DFT results

Crystal; Space group; Method; Highest Γ-point phonon frequency including LO–TO splitting [cm-1]
NaBiFeNbO6; R3; r2SCAN+U, with HSE06's ε∞; 834
Nb2VO4; Pnnm; r2SCAN+U, with PBEsol+U's ε∞; 716